DFT results

Calculations on monoclinic H6TeO6 with r2SCAN+rVV10 yield a b-axis hole mass mh,b of 13 m_0, a hole effective mass mh* at 23° to the [10−1] axis of 13 m_0 and a hole effective mass mh* at 9° to the [101] axis of 20 m_0.
With r2SCAN+rVV10, we obtain for SrAtF [P4/nmm] an in-plane (ab) hole effective mass of 0.63 m_0.
Calculations on Y2SnAt2 [R-3m] with r2SCAN+rVV10 yield an in-plane (ab) hole effective mass of 0.48 m_0 and a hole effective mass along [001] of 5.5 m_0.
With r2SCAN+rVV10, we obtain for TlAgScCl6 [C2] a hole effective mass mh* at 15° to the [101] axis of 2.9 m_0, a hole effective mass mh* at 17° to the [10−1] axis of 6.7 m_0 and a b-axis hole mass mh,b of 9.3 m_0.
With r2SCAN+U, we obtain for CrTi2O5 [P-1] a hole effective mass at 20 degrees from the direction perpendicular to the bc plane of 3.6 m_0, a hole effective mass at 25° from the c axis of 5.8 m_0 and an effective mass of holes at 34° to the ac-plane normal of 46 m_0.
Calculations on BaGe4O9 [P321] with r2SCAN yield a hole effective mass along [001] of 1.7 m_0.
Calculations on C16H6N4O4 [P21] with r2SCAN+rVV10 yield a b-axis hole mass mh,b of 3.3 m_0 and a hole mass along the a-axis of 8.6 m_0.
Calculations on LiTlCa2Cl6 [R3] with r2SCAN+rVV10 yield an in-plane (ab) hole effective mass of 4.9 m_0 and a hole effective mass along [001] of 3.0 m_0.
With r2SCAN+U, we obtain for NaAgFeF6 [P42nm] an in-plane (ab) hole effective mass of 5.0 m_0.
Calculations on ZnMnAl4Se8 [P-4] with r2SCAN+rVV10 yield an in-plane (ab) hole effective mass of 4.2 m_0 and a hole effective mass along [001] of 3.4 m_0.
With r2SCAN, we obtain for lanthanum dioxide carbonate (La2O2(CO3)) [Cmcm] a b-axis hole mass mh,b of 1.7 m_0, a hole effective mass along [001] of 1.9 m_0 and a hole mass along the a-axis of 2.3 m_0.
Calculations on K3TlF4 [Amm2] with r2SCAN yield a hole mass along the a-axis of 0.64 m_0, a b-axis hole mass mh,b of 0.65 m_0 and a hole effective mass along [001] of 0.65 m_0.
With r2SCAN+U, we obtain for CaCo(SeO4)2 [R-3] an in-plane (ab) hole effective mass of 3.6 m_0.
With r2SCAN, we obtain for Tl2GeF4 [Fmm2] a b-axis hole mass mh,b of 1.3 m_0, a hole mass along the a-axis of 5.3 m_0 and a hole effective mass along [001] of 6.8 m_0.
Calculations on AlCrSe3 [Cmc21] with r2SCAN+rVV10 yield a b-axis hole mass mh,b of 0.84 m_0, a hole effective mass along [001] of 1.9 m_0 and a hole mass along the a-axis of 2.2 m_0.
With r2SCAN+rVV10, we obtain for Cs2K2BeAs2 [R-3m] an in-plane (ab) hole effective mass of 2.1 m_0 and a hole effective mass along [001] of 8.4 m_0.
Calculations on Mo3Te4Se2 [P-6m2] with r2SCAN+rVV10 yield an in-plane (ab) hole effective mass of 0.87 m_0 and a hole effective mass along [001] of 26 m_0.
Calculations on Hg4NiF10 [C2/m] with r2SCAN+U yield a b-axis hole mass mh,b of 4.9 m_0 and a hole mass along the a-axis of 7.7 m_0.
With r2SCAN, we obtain for Sr5TaN5 [Pbcm] a hole effective mass along [001] of 2.1 m_0, a b-axis hole mass mh,b of 26 m_0 and a hole mass along the a-axis of 36 m_0.
Calculations on AsP5 [Cm] with r2SCAN+rVV10 yield a hole effective mass at 6 degrees from the direction perpendicular to the ab plane of 0.22 m_0, a hole effective mass mh* at 6° from [100] of 0.50 m_0 and a b-axis hole mass mh,b of 1.6 m_0.
With r2SCAN, we obtain for YZnF5 [C2/c] a mh* (⊥ bc plane) of 0.88 m_0 and a hole effective mass along [001] of 1.6 m_0.
With r2SCAN, we obtain for Cs3K3MgF8 [R-3m] an in-plane (ab) hole effective mass of 9.2 m_0 and a hole effective mass along [001] of 2.6 m_0.
Calculations on K3Li(SeO3)2 [P-3m1] with r2SCAN yield an in-plane (ab) hole effective mass of 19 m_0 and a hole effective mass along [001] of 12 m_0.
With r2SCAN+rVV10, we obtain for NaAg2InBr6 [R3] an in-plane (ab) hole effective mass of 2.5 m_0 and a hole effective mass along [001] of 1.9 m_0.